DFT results

Formula, Space group, System, Method, Remark, ω_max(Γ) [1/cm]
monoclinic CuPtTeO6, C2/c, -, r²SCAN, without LO-TO splitting, 671
tetragonal TiAgAl5, P4/mmm, -, SevenNet-0 (machine-learned potential), without LO-TO splitting, 294
rhombohedral ZrSn2S6, R-3, -, rVV10, without LO-TO splitting, 306
triclinic Na4CoO4, P-1, -, r²SCAN+U, without LO-TO splitting, 694
MoVSe4, P-6m2, -, rVV10, without LO-TO splitting, 327
ScTaO4, C2/c, "-3.6% biaxial strain in the (001) plane, other dimensions held", GGA-PBEsol, without LO-TO splitting, 856
monoclinic AgTeO3, P21/m, -, HSE, without LO-TO splitting, 795
orthorhombic Mg2Zn2S3Te, Amm2, "-3.6% strain along the [010] axis, no transverse cell relaxation", r²SCAN, without LO-TO splitting, 410